{"compound": "rhombohedral GaBiCl₆", "space_group": "R3̄", "method": "PET-OMat-S+D3(BJ) (machine-learned potential)", "cell volume V (hexagonal axes) [Å³]": 591.9, "number of formula units Z": 3}
{"compound": "rhombohedral ZnV₇", "space_group": "R3̄m", "method": "DFT-r2SCAN", "cell volume V (hexagonal axes) [Å³]": 642.2, "number of atoms in the cell": 48}
{"compound": "rhombohedral TaAu₃SeS₃", "space_group": "R3m", "method": "DFT-PBEsol", "cell volume V (hexagonal axes) [Å³]": 614.6, "number of formula units Z": 3}
{"compound": "cubic ordered Mg₀.₇₅Cd₀.₂₅O", "space_group": "Pm3̄m", "method": "DFT-PBE", "cell volume V (8 atoms) [Å³]": 88.74}
{"compound": "tetragonal AlGaIn₂As₄", "space_group": "I4̄", "method": "DFT-HSE06", "cell volume V [Å³]": 408.3, "number of atoms in the cell": 16}
{"compound": "orthorhombic PdBa₂O₄", "space_group": "Cmmm", "method": "DFT (LDA)", "cell volume V (Z = 2) [Å³]": 257.8, "volume per atom [Å³]": 18.42}
{"compound": "Bi2Pd", "space_group": "I4/mmm", "method": "optB88-vdW", "cell volume V [Å³]": 152.0, "number of formula units Z": 2}
{"compound": "Co3(PO4)2·H2O", "space_group": "P21/c", "method": "r²SCAN+U", "cell volume V (Z = 4) [Å³]": 713.6, "volume per atom [Å³]": 11.15}
{"compound": "hexagonal ZnCrMg₁₄", "space_group": "P6̄m2", "method": "DFT-r2SCAN", "cell volume V [Å³]": 341.6, "number of atoms in the cell": 16}
{"compound": "monoclinic ZrCaSb₂", "space_group": "Cm", "method": "DFT-PBEsol", "cell volume V (Z = 2) [Å³]": 220.2}
{"compound": "orthorhombic CsSnBr3", "space_group": "Pnma", "method": "HSEsol", "cell volume V (20 atoms) [Å³]": 755.0}
{"compound": "tetragonal SnIrLaGe₂", "space_group": "I4mm", "method": "DFT-r2SCAN", "cell volume V [Å³]": 217.3, "number of atoms in the cell": 10, "volume per atom [Å³]": 21.73}